First-principles data

crystal, space group, system, functional, remark, result
Bi(HSeO3)(SeO3), Cmc2_1, free carriers (electrons), HSE06 + spin-orbit coupling, -, Seebeck coefficient at 300 K (doping 1e+18 per cm³) -537 μV/K; Seebeck coefficient at 300 K (doping 1e+19 per cm³) -340 μV/K; Seebeck coefficient at 300 K (doping 1e+20 per cm³) -158 μV/K; Seebeck coefficient at 300 K (doping 1e+21 per cm³) -43 μV/K
BaCuScTe3 (barium copper scandium telluride), Cmcm, hole carriers, HSE06 + spin-orbit coupling, -, Seebeck coefficient at 300 K (doping 1e+18 per cm³) 342 μV/K; Seebeck coefficient at 300 K (doping 1e+19 per cm³) 162 μV/K; Seebeck coefficient at 300 K (doping 1e+20 per cm³) 64 μV/K
Cu4Mo5O17 (copper molybdenum oxide), P-1, hole carriers, r2SCAN + spin-orbit coupling, "The undoped crystal's own electrons and holes change the coefficient by 10 μV/K or more up to 10¹⁸ per cm³ at 600 K and up to 10²⁰ at 900 K, and the second set's often at heavier doping and lower temperature too. Those values, of which some even have their sign reversed, hang on the gap, and on giving electrons and holes the same relaxation time. r2SCAN usually makes a gap too narrow. HSE06 gives these bands a gap of 1.66 eV; The holes are so heavy that they may hop rather than move in bands, which the calculation assumes", Seebeck coefficient at 300 K (doping 1e+18 per cm³) 667 μV/K; Seebeck coefficient at 300 K (doping 1e+19 per cm³) 469 μV/K; Seebeck coefficient at 300 K (doping 1e+20 per cm³) 272 μV/K; Seebeck coefficient at 300 K (doping 1e+21 per cm³) 91 μV/K
Ag2ScInO4 (silver scandium indium oxide), P-3m1, free carriers (electrons), r2SCAN + spin-orbit coupling, -, Seebeck coefficient at 300 K (doping 1e+18 per cm³) -377 μV/K; Seebeck coefficient at 300 K (doping 1e+19 per cm³) -189 μV/K; Seebeck coefficient at 300 K (doping 1e+20 per cm³) -57 μV/K
Pd3V2S8, P-3m1, electrons, HSE06 + spin-orbit coupling, -, Seebeck coefficient at 300 K (doping 1e+18 per cm³) -553 μV/K; Seebeck coefficient at 300 K (doping 1e+19 per cm³) -356 μV/K; Seebeck coefficient at 300 K (doping 1e+20 per cm³) -174 μV/K; Seebeck coefficient at 300 K (doping 1e+21 per cm³) -46 μV/K
NaHg2O2I, P6222, holes, HSE06 + spin-orbit coupling, -, Seebeck coefficient at 300 K (doping 1e+18 per cm³) 630 μV/K; Seebeck coefficient at 300 K (doping 1e+19 per cm³) 432 μV/K; Seebeck coefficient at 300 K (doping 1e+20 per cm³) 238 μV/K; Seebeck coefficient at 300 K (doping 1e+21 per cm³) 60 μV/K
Al4GeO8, C2/m, free carriers (electrons), HSE06 + spin-orbit coupling, -, Seebeck coefficient at 300 K (doping 1e+18 per cm³) -382 μV/K; Seebeck coefficient at 300 K (doping 1e+19 per cm³) -193 μV/K; Seebeck coefficient at 300 K (doping 1e+20 per cm³) -58 μV/K
GaAl7N8 (gallium aluminum nitride), Cm, hole carriers, HSE06 + spin-orbit coupling, -, Seebeck coefficient at 300 K (doping 1e+18 per cm³) 543 μV/K; Seebeck coefficient at 300 K (doping 1e+19 per cm³) 347 μV/K; Seebeck coefficient at 300 K (doping 1e+20 per cm³) 164 μV/K; Seebeck coefficient at 300 K (doping 1e+21 per cm³) 73 μV/K
intermetallic ThGa2, I4_1/amd, hole carriers, HSE06 + spin-orbit coupling, -, Seebeck coefficient at 300 K (doping 1e+18 per cm³) 4 μV/K; Seebeck coefficient at 300 K (doping 1e+19 per cm³) 39 μV/K; Seebeck coefficient at 300 K (doping 1e+20 per cm³) 118 μV/K; Seebeck coefficient at 300 K (doping 1e+21 per cm³) 36 μV/K
Sr3CaTe4 (strontium calcium telluride), Cmmm, free carriers (electrons), HSE06 + spin-orbit coupling, -, Seebeck coefficient at 300 K (doping 1e+18 per cm³) -478 μV/K; Seebeck coefficient at 300 K (doping 1e+19 per cm³) -283 μV/K; Seebeck coefficient at 300 K (doping 1e+20 per cm³) -112 μV/K; Seebeck coefficient at 300 K (doping 1e+21 per cm³) -28 μV/K
Sr2LaTa3O11 (strontium lanthanum tantalum oxide), Immm, free carriers (electrons), HSE06 + spin-orbit coupling, -, Seebeck coefficient at 300 K (doping 1e+18 per cm³) -557 μV/K; Seebeck coefficient at 300 K (doping 1e+19 per cm³) -361 μV/K; Seebeck coefficient at 300 K (doping 1e+20 per cm³) -183 μV/K; Seebeck coefficient at 300 K (doping 1e+21 per cm³) -59 μV/K
Ba2YTaO6 (barium yttrium tantalum oxide), I4/m, hole carriers, r2SCAN + spin-orbit coupling, -, Seebeck coefficient at 300 K (doping 1e+18 per cm³) 774 μV/K; Seebeck coefficient at 300 K (doping 1e+19 per cm³) 576 μV/K; Seebeck coefficient at 300 K (doping 1e+20 per cm³) 377 μV/K; Seebeck coefficient at 300 K (doping 1e+21 per cm³) 183 μV/K
GeP7, P2_1/c, free carriers (electrons), HSE06 + spin-orbit coupling, -, Seebeck coefficient at 300 K (doping 1e+18 per cm³) -558 μV/K; Seebeck coefficient at 300 K (doping 1e+19 per cm³) -360 μV/K; Seebeck coefficient at 300 K (doping 1e+20 per cm³) -173 μV/K; Seebeck coefficient at 300 K (doping 1e+21 per cm³) -54 μV/K
Bi2Ge2O7, C2/m, hole carriers, HSE06 + spin-orbit coupling, -, Seebeck coefficient at 300 K (doping 1e+18 per cm³) 580 μV/K; Seebeck coefficient at 300 K (doping 1e+19 per cm³) 382 μV/K; Seebeck coefficient at 300 K (doping 1e+20 per cm³) 190 μV/K; Seebeck coefficient at 300 K (doping 1e+21 per cm³) 57 μV/K
Rb2TiF6 (rubidium titanium fluoride), P6_3mc, hole carriers, r2SCAN + spin-orbit coupling, "The holes are so heavy that they may hop rather than move in bands, which the calculation assumes", Seebeck coefficient at 300 K (doping 1e+18 per cm³) 859 μV/K; Seebeck coefficient at 300 K (doping 1e+19 per cm³) 661 μV/K; Seebeck coefficient at 300 K (doping 1e+20 per cm³) 462 μV/K; Seebeck coefficient at 300 K (doping 1e+21 per cm³) 266 μV/K
Ba2GeS4, Pnma, hole carriers, HSE06 + spin-orbit coupling, -, Seebeck coefficient at 300 K (doping 1e+18 per cm³) 544 μV/K; Seebeck coefficient at 300 K (doping 1e+19 per cm³) 349 μV/K; Seebeck coefficient at 300 K (doping 1e+20 per cm³) 175 μV/K; Seebeck coefficient at 300 K (doping 1e+21 per cm³) 69 μV/K
Ba2TbNbO6 (barium terbium niobium oxide), I4/m, free carriers (electrons), r2SCAN + spin-orbit coupling, -, Seebeck coefficient at 300 K (doping 1e+18 per cm³) -655 μV/K; Seebeck coefficient at 300 K (doping 1e+19 per cm³) -456 μV/K; Seebeck coefficient at 300 K (doping 1e+20 per cm³) -260 μV/K; Seebeck coefficient at 300 K (doping 1e+21 per cm³) -89 μV/K
AuAsTeO6, P-31c, free carriers (electrons), r2SCAN + spin-orbit coupling, "The undoped crystal's own electrons and holes change the coefficient by 10 μV/K or more up to 10²⁰ per cm³ at 300 K, up to 10²⁰ at 600 K and up to 10²⁰ at 900 K, and the second set's often at heavier doping and lower temperature too. Those values, of which some even have their sign reversed, hang on the overlap, and on giving electrons and holes the same relaxation time. r2SCAN can close a real gap", Seebeck coefficient at 300 K (doping 1e+18 per cm³) 18 μV/K; Seebeck coefficient at 300 K (doping 1e+19 per cm³) 18 μV/K; Seebeck coefficient at 300 K (doping 1e+20 per cm³) 8 μV/K
YbMgNiH4 (ytterbium magnesium nickel hydride), P2_13, free carriers (electrons), r2SCAN + spin-orbit coupling, "The undoped crystal's own electrons and holes change the coefficient by 10 μV/K or more up to 10¹⁸ per cm³ at 300 K, up to 10²⁰ at 600 K and up to 10²¹ at 900 K, and the second set's often at heavier doping and lower temperature too. Those values hang on the gap, and on giving electrons and holes the same relaxation time. r2SCAN usually makes a gap too narrow. HSE06 gives these bands a gap of 1.86 eV", Seebeck coefficient at 300 K (doping 1e+18 per cm³) -654 μV/K; Seebeck coefficient at 300 K (doping 1e+19 per cm³) -521 μV/K; Seebeck coefficient at 300 K (doping 1e+20 per cm³) -326 μV/K; Seebeck coefficient at 300 K (doping 1e+21 per cm³) -138 μV/K
NaInCr2O8·2H2O, C2/m, free carriers (electrons), HSE06 + spin-orbit coupling, -, Seebeck coefficient at 300 K (doping 1e+18 per cm³) -748 μV/K; Seebeck coefficient at 300 K (doping 1e+19 per cm³) -549 μV/K; Seebeck coefficient at 300 K (doping 1e+20 per cm³) -352 μV/K; Seebeck coefficient at 300 K (doping 1e+21 per cm³) -160 μV/K
SrAu2O4 (strontium gold oxide), I4_1/a, free carriers (electrons), r2SCAN + spin-orbit coupling, -, Seebeck coefficient at 300 K (doping 1e+18 per cm³) -668 μV/K; Seebeck coefficient at 300 K (doping 1e+19 per cm³) -469 μV/K; Seebeck coefficient at 300 K (doping 1e+20 per cm³) -272 μV/K; Seebeck coefficient at 300 K (doping 1e+21 per cm³) -93 μV/K
Ba3In2O5Te, P4/mmm, electrons, HSE06 + spin-orbit coupling, -, Seebeck coefficient at 300 K (doping 1e+18 per cm³) -300 μV/K; Seebeck coefficient at 300 K (doping 1e+19 per cm³) -126 μV/K; Seebeck coefficient at 300 K (doping 1e+20 per cm³) -34 μV/K
HgSnS (mercury tin sulfide), Cmcm, free carriers (electrons), HSE06 + spin-orbit coupling, -, Seebeck coefficient at 300 K (doping 1e+18 per cm³) -16 μV/K; Seebeck coefficient at 300 K (doping 1e+19 per cm³) -17 μV/K; Seebeck coefficient at 300 K (doping 1e+20 per cm³) -21 μV/K; Seebeck coefficient at 300 K (doping 1e+21 per cm³) -11 μV/K
PtSnO4, I41md, holes, r2SCAN + spin-orbit coupling, "The undoped crystal's own electrons and holes change the coefficient by 10 μV/K or more up to 10¹⁸ per cm³ at 900 K, and the second set's often at heavier doping and lower temperature too. Those values hang on the gap, and on giving electrons and holes the same relaxation time. r2SCAN usually makes a gap too narrow. HSE06 gives these bands a gap of 2.63 eV", Seebeck coefficient at 300 K (doping 1e+18 per cm³) 734 μV/K; Seebeck coefficient at 300 K (doping 1e+19 per cm³) 536 μV/K; Seebeck coefficient at 300 K (doping 1e+20 per cm³) 340 μV/K; Seebeck coefficient at 300 K (doping 1e+21 per cm³) 153 μV/K
Sn2SiF8, C2/m, hole carriers, HSE06 + spin-orbit coupling, -, Seebeck coefficient at 300 K (doping 1e+18 per cm³) 733 μV/K; Seebeck coefficient at 300 K (doping 1e+19 per cm³) 534 μV/K; Seebeck coefficient at 300 K (doping 1e+20 per cm³) 336 μV/K; Seebeck coefficient at 300 K (doping 1e+21 per cm³) 142 μV/K
Sr2Sc2O5 (strontium scandium oxide), C2/m, hole carriers, r2SCAN + spin-orbit coupling, -, Seebeck coefficient at 300 K (doping 1e+18 per cm³) 634 μV/K; Seebeck coefficient at 300 K (doping 1e+19 per cm³) 437 μV/K; Seebeck coefficient at 300 K (doping 1e+20 per cm³) 248 μV/K; Seebeck coefficient at 300 K (doping 1e+21 per cm³) 102 μV/K
In3AlP4 (indium aluminum phosphide), P-43m, free carriers (electrons), r2SCAN + spin-orbit coupling, -, Seebeck coefficient at 300 K (doping 1e+18 per cm³) -247 μV/K; Seebeck coefficient at 300 K (doping 1e+19 per cm³) -90 μV/K; Seebeck coefficient at 300 K (doping 1e+20 per cm³) -45 μV/K
CsAlSiO4, Pna21, electrons, HSE06 + spin-orbit coupling, -, Seebeck coefficient at 300 K (doping 1e+18 per cm³) -386 μV/K; Seebeck coefficient at 300 K (doping 1e+19 per cm³) -197 μV/K; Seebeck coefficient at 300 K (doping 1e+20 per cm³) -59 μV/K
Ca5MgSe6 (calcium magnesium selenide), C2/m, hole carriers, r2SCAN + spin-orbit coupling, -, Seebeck coefficient at 300 K (doping 1e+18 per cm³) 492 μV/K; Seebeck coefficient at 300 K (doping 1e+19 per cm³) 297 μV/K; Seebeck coefficient at 300 K (doping 1e+20 per cm³) 123 μV/K; Seebeck coefficient at 300 K (doping 1e+21 per cm³) 34 μV/K
Na2CaP4O12, P4/nbm, hole carriers, r2SCAN + spin-orbit coupling, -, Seebeck coefficient at 300 K (doping 1e+18 per cm³) 568 μV/K; Seebeck coefficient at 300 K (doping 1e+19 per cm³) 371 μV/K; Seebeck coefficient at 300 K (doping 1e+20 per cm³) 184 μV/K
Tl2TeBr6, P4/mnc, electrons, HSE06 + spin-orbit coupling, -, Seebeck coefficient at 300 K (doping 1e+18 per cm³) -486 μV/K; Seebeck coefficient at 300 K (doping 1e+19 per cm³) -292 μV/K; Seebeck coefficient at 300 K (doping 1e+20 per cm³) -126 μV/K; Seebeck coefficient at 300 K (doping 1e+21 per cm³) -47 μV/K
C10H24BrN2NaO5, C2, electrons, HSE06 + spin-orbit coupling, -, Seebeck coefficient at 300 K (doping 1e+18 per cm³) -510 μV/K; Seebeck coefficient at 300 K (doping 1e+19 per cm³) -316 μV/K; Seebeck coefficient at 300 K (doping 1e+20 per cm³) -158 μV/K; Seebeck coefficient at 300 K (doping 1e+21 per cm³) -89 μV/K